Crystal & Space group & Theory & Result & measured \\
\hline
ZrGeTe₃ & Pnma, orthorhombic & Boltzmann equation in r2SCAN+rVV10 & relative coherence contribution to the lattice thermal conductivity at 300 K (BTE, r2SCAN) 5.20 %; ⟨Γ/ω⟩ (phonon BTE, r2SCAN, 300 K) 2.14 % & - \\
In₄ZnP₄S & R3m, rhombohedral & Boltzmann equation in r2SCAN+rVV10 & relative coherence contribution to the lattice thermal conductivity at 300 K (BTE, r2SCAN) 0.81 %; r2SCAN Boltzmann-transport lattice thermal conductivity anisotropy (highest/lowest direction) at 300 K 1.09; lattice contribution to the thermal conductivity along the least conducting axis at 300 K, calculated by solving the BTE with the r²SCAN functional 11.55 W/m·K; ⟨Γ/ω⟩ (phonon BTE, r2SCAN, 300 K) 1.49 %; average lattice thermal conductivity at 300 K (r2SCAN+rVV10) 11.9 W/m·K & - \\
CuPt-ordered Ga₀.₅Al₀.₅As & - & Boltzmann equation in r2SCAN & relative coherence contribution to the lattice thermal conductivity at 300 K (BTE, r2SCAN) 0.16 %; r2SCAN Boltzmann-transport lattice thermal conductivity anisotropy (highest/lowest direction) at 300 K 1.18; lattice contribution to the thermal conductivity along the least conducting axis at 300 K, calculated by solving the BTE with the r²SCAN functional 39.25 W/m·K; ⟨Γ/ω⟩ (phonon BTE, r2SCAN, 300 K) 0.31 %; orientation-averaged phonon thermal conductivity at 300 K from r²SCAN Boltzmann transport calculations 43.91 W/m·K & Ga0.5Al0.5As (alloy, F-43m): thermal conductivity = 11 W/(m K) (alloy) \\
Al₂Ca₃As₄ & C2/c, monoclinic & Boltzmann equation in r2SCAN & relative coherence contribution to the lattice thermal conductivity at 300 K (BTE, r2SCAN) 11.90 %; r2SCAN Boltzmann-transport lattice thermal conductivity anisotropy (highest/lowest direction) at 300 K 1.45; lattice contribution to the thermal conductivity along the least conducting axis at 300 K, calculated by solving the BTE with the r²SCAN functional 1.62 W/m·K; ⟨Γ/ω⟩ (phonon BTE, r2SCAN, 300 K) 1.80 %; orientation-averaged phonon thermal conductivity at 300 K from r²SCAN Boltzmann transport calculations 2.10 W/m·K & - \\
AlScO₃ perovskite & Pnma, orthorhombic & Boltzmann equation in r2SCAN & relative coherence contribution to the lattice thermal conductivity at 300 K (BTE, r2SCAN) 5.52 %; r2SCAN Boltzmann-transport lattice thermal conductivity anisotropy (highest/lowest direction) at 300 K 1.16; lattice contribution to the thermal conductivity along the least conducting axis at 300 K, calculated by solving the BTE with the r²SCAN functional 10.87 W/m·K; ⟨Γ/ω⟩ (phonon BTE, r2SCAN, 300 K) 1.21 %; lattice thermal conductivity (κ_xx + κ_yy + κ_zz)/3 at 300 K in r2SCAN 11.74 W/m·K & - \\